Simulation summary

Task: estimate the r2SCAN+rVV10 result for the (110) surface plane of chalcopyrite Ga₂AsP (space group I4̄2d, No. 122).
Answer: surface ionization potential (IP) 5.36 eV

Task: estimate the r2SCAN+U result for tetragonal Ba₂CoRhO₆ (space group I4/mmm, No. 139).
Answer: Fermi-level DOS projected onto Ba 5d orbitals (per eV per Ba atom) 0.049, Fermi-level DOS projected onto Co 3d orbitals (per eV per Co atom) 0.21, Fermi-level DOS projected onto Rh 4d orbitals (per eV per Rh atom) 1.04 and Fermi-level DOS projected onto O 2p orbitals (per eV per O atom) 0.21

Task: estimate the HSE result for trigonal AsPoBr (space group P3m1, No. 156).
Answer: theoretical direct gap E_g^dir 0.50 eV, theoretical band gap including spin-orbit coupling 0.11 eV and theoretical min. direct gap (incl. SOC) 0.13 eV

Q: What does GGA-PBEsol give for alpha-VIr (space group Cmmm, No. 65) (+2.4% strain along the [010] axis, no transverse cell relaxation)?
A: The wavenumber of the lowest-lying optical phonon at the Brillouin zone centre (negative if imaginary) is 116.0 cm^-1.

Task: estimate the r2SCAN+rVV10 result for α-silicon nitride-structured Si₃N₄(0001) with a Fe(110) overlayer.
Answer: interfacial separation 1.41 Å

Task: estimate the r²SCAN result for tetragonal Sr₂Zn₃InGa₄ (space group P4̄m2, No. 115).
Answer: perceptual lightness L* 79, a* coordinate in CIELAB color space -2, CIELAB b* (+ yellow, − blue) 0.00 and C* 2

Task: estimate the r2SCAN+rVV10 with HSE06 band edges result for a Se-on-As antisite in rhombohedral HgGa₄As₄Se (space group R3m, No. 160) (under growth conditions most conducive to the defect, on the 3a site at (0, 0, 0.05)).
Answer: midgap formation energy 0.35 eV

Q: What does r2SCAN+rVV10 give for NaF(100) [Fm3̄m]/HfO₂(001) [P4₂/nmc]?
A: The interfacial work of separation is 0.604 J m⁻², the closest atomic contact across the interface is 2.06 Å and the interface dipole (ID) is -2.21 eV.

Q: What does r2SCAN shifted to the HSE06 gap give for monoclinic Na₃LiNp₂N₆ (space group C2/m, No. 12)?
A: The theoretical energy difference ΔE (absorption onset minus band gap) is 0.16 eV, the photon energy at which the direct absorption coefficient reaches 10 μm⁻¹ is 2.38 eV, the 589 nm absorption coefficient due to k-conserving transitions is 0.00 per μm and the limiting efficiency of a 0.5-micrometre-thick solar cell based on the direct absorption spectrum is 16.4 %.

Q: What does r2SCAN+rVV10 give for BiHgN (space group C2/m)?
A: The second-order elastic constant C44 is 1.9 GPa, the second-order elastic constant C55 is 3.6 GPa, the second-order elastic constant C66 is 7.8 GPa, the second-order elastic constant C15 is 0.8 GPa, the second-order elastic constant C25 is 0.1 GPa and the second-order elastic constant C35 is 0.3 GPa.

Task: estimate the HSE result for Dy substituting for Hf in 1T-HfS₂ (space group P3̄m1, No. 164) (remark: 4f levels left out).
Answer: (0/-1) defect level above the top of the valence band 0.03 eV and (0/-1) defect level below the bottom of the conduction band 1.85 eV

Q: What does r2SCAN + SOC give for triclinic K₂AsHF₆ (space group P1, No. 1)?
A: The spin-splitting energy ΔE (VB) is 0.00 meV, the conduction-band spin splitting Δ_c is 11 meV and the conduction-band spin-splitting coefficient α is 0.13 eV Å.

Task: estimate the r2SCAN+rVV10 result for rhombohedral RbLaSeS (space group R3m, No. 160).
Answer: Rb-projected mean phonon frequency 79 cm^-1, La-projected mean phonon frequency 110 cm^-1, Se-projected mean phonon frequency 122 cm^-1 and S-projected mean phonon frequency 192 cm^-1

Task: estimate the r²SCAN result for rhombohedral CaY₂O (space group R3̄m, No. 166).
Answer: maximum local moment m_max 0.13 Bohr magnetons, saturation magnetisation μ_0M_s 0.00 T, absolute value of the spin polarization at E_F 0.00 % and magnetic energy difference ΔE = E_other − E_FM (lowest-energy other order) -62 meV per magnetic atom

Q: What does GGA-PBEsol give for hexagonal FrLaO₂ (space group P6₃/mmc, No. 194)?
A: The bulk modulus K is 72 GPa.

Task: estimate the r2SCAN + SOC result for tetragonal Ag₂CdSnS₄ (space group I4̄2m, No. 121) (remark: The undoped crystal's own electrons and holes change the coefficient by 10 μV/K or more up to 10¹⁸ per cm³ at 600 K and up to 10¹⁹ at 900 K, and the second set's often at heavier doping and lower temperature too. Those values, of which some even have their sign reversed, hang on the gap, and on giving electrons and holes the same relaxation time. r2SCAN usually makes a gap too narrow. HSE06 gives these bands a gap of 1.31 eV).
Answer: intrinsic conductivity per unit relaxation time (σ/τ) at T = 600 K 0.010 ×10¹⁸ per Ω m s and intrinsic conductivity per unit relaxation time (σ/τ) at T = 900 K 0.15 ×10¹⁸ per Ω m s